DFT results

SnIn2CdAs4 (I-42m, No. 121) / r2SCAN+rVV10 / √⟨u²⟩ per Cartesian component for Cd at 0 K: 0.046 Å / √⟨u²⟩ per Cartesian component for In at 0 K: 0.042 Å / √⟨u²⟩ per Cartesian component for Sn at 0 K: 0.039 Å / √⟨u²⟩ per Cartesian component for As at 0 K: 0.043 Å
VOBr (Pmmn, No. 59) / r2SCAN+U+rVV10 / √⟨u²⟩ per Cartesian component for V at 0 K: 0.040 Å / √⟨u²⟩ per Cartesian component for O at 0 K: 0.053 Å / √⟨u²⟩ per Cartesian component for Br at 0 K: 0.048 Å
AlIn2Sb3 (I-4m2, No. 119) / r2SCAN+rVV10 / √⟨u²⟩ per Cartesian component for In at 0 K: 0.043 Å / √⟨u²⟩ per Cartesian component for Al at 0 K: 0.056 Å / √⟨u²⟩ per Cartesian component for Sb at 0 K: 0.040 Å
BaSrS2 (R-3m) / r2SCAN+rVV10 / √⟨u²⟩ per Cartesian component for Ba at 0 K: 0.039 Å / √⟨u²⟩ per Cartesian component for Sr at 0 K: 0.043 Å / √⟨u²⟩ per Cartesian component for S at 0 K: 0.055 Å
Rb2OHBr (P21/m, No. 11) / r2SCAN+rVV10 / √⟨u²⟩ per Cartesian component for Rb at 0 K: 0.055 Å / √⟨u²⟩ per Cartesian component for O at 0 K: 0.079 Å / √⟨u²⟩ per Cartesian component for H at 0 K: 0.161 Å / √⟨u²⟩ per Cartesian component for Br at 0 K: 0.057 Å
V2Cr2MgS8 (Imm2, No. 44) / r2SCAN / √⟨u²⟩ per Cartesian component for Mg at 0 K: 0.056 Å / √⟨u²⟩ per Cartesian component for Cr at 0 K: 0.045 Å / √⟨u²⟩ per Cartesian component for V at 0 K: 0.049 Å / √⟨u²⟩ per Cartesian component for S at 0 K: 0.051 Å
Sr2YCu2GaO7 (Ima2) / r2SCAN / √⟨u²⟩ per Cartesian component for Sr at 0 K: 0.041 Å / √⟨u²⟩ per Cartesian component for Y at 0 K: 0.036 Å / √⟨u²⟩ per Cartesian component for Cu at 0 K: 0.039 Å / √⟨u²⟩ per Cartesian component for Ga at 0 K: 0.038 Å / √⟨u²⟩ per Cartesian component for O at 0 K: 0.059 Å
BaSrCaSeO6 (F-43m) / r2SCAN / √⟨u²⟩ per Cartesian component for Ba at 0 K: 0.034 Å / √⟨u²⟩ per Cartesian component for Sr at 0 K: 0.047 Å / √⟨u²⟩ per Cartesian component for Ca at 0 K: 0.042 Å / √⟨u²⟩ per Cartesian component for Se at 0 K: 0.031 Å / √⟨u²⟩ per Cartesian component for O at 0 K: 0.062 Å